r2SCAN+rVV10 predicts that cubic Cu3VS4 (110) deposited on zinc-blende AlSb (110) has a W_sep of 0.797 J m-2, a shortest distance across the interface of 2.34 Å and a dipole-induced potential shift at the interface of -0.615 eV.
r2SCAN+rVV10 predicts that I4/mmm Bi2O2Se(103) on C2/c SnNb2O6(11-1) has a W_sep of 0.912 J m-2, a shortest distance across the interface of 2.05 Å and a dipole-induced potential shift at the interface of -0.834 eV.
r2SCAN+rVV10 predicts that monoclinic LuTaO4 (010) deposited on tetragonal BaWO4 (101) has a W_sep of 0.60 J m-2, a shortest distance across the interface of 2.24 Å and a dipole-induced potential shift at the interface of 2.02 eV.
r2SCAN+rVV10 gives orthorhombic KAs (001) deposited on tetragonal FeF2 (110), coincidence cell 3 a W_sep of 0.768 J m-2, a shortest distance across the interface of 2.45 Å and a dipole-induced potential shift at the interface of -2.56 eV.
r2SCAN+rVV10 predicts that bcc Na (111) deposited on monoclinic InGa3N4 (010) [wurtzite (11-20)] (remark: this method failed a lab check: work of separation) has a W_sep of 1.22 J m-2.
r2SCAN+rVV10 gives the Co (0001)/B-terminated Mo2B (001) (CuAl2 type) interface (remark: this method failed its lab check) a W_sep of 4.53 J m-2, a work of adhesion (capped at twice the metal surface energy) of 4.53 J m-2 and an equilibrium wetting angle θeq of 39 °.
r2SCAN+rVV10 gives Nb(110) on KTaO3(110) (cubic perovskite structure) (remark: this method failed a lab check: a work of adhesion's change between two substrates) a W_sep of 1.91 J m-2, a work of adhesion (capped at twice the metal surface energy) of 1.91 J m-2 and an equilibrium wetting angle θeq of 103 °.
r2SCAN+rVV10 gives tetragonal Ta5Si3 (211) deposited on tetragonal Ba2OTe (001) (remark: this method failed a lab check: work of separation) a W_sep of 0.881 J m-2.
r2SCAN+rVV10 gives P63/mmc NiSb(10-10) on F-43m InAs(110) (remark: this method failed a lab check: work of separation) a W_sep of 0.716 J m-2.
r2SCAN+rVV10 gives R-3m Sb(0001) on I4/mmm In(101) a W_sep of 0.595 J m-2, a shortest distance across the interface of 3.04 Å and a Φ(Sb) − Φ(In) of 0.383 eV.
r2SCAN+rVV10 predicts that bcc Na (100) deposited on tetragonal MnPd (001) has a W_sep of 1.42 J m-2, a shortest distance across the interface of 2.88 Å and a Φ(Na) − Φ(MnPd) of -2.01 eV.
r2SCAN+rVV10 predicts that tetragonal Ga2AsP (100) [zincblende (110)] deposited on rhombohedral Ca2PI (10-11) has a W_sep of 0.48 J m-2, a shortest distance across the interface of 2.27 Å and a dipole-induced potential shift at the interface of 1.03 eV.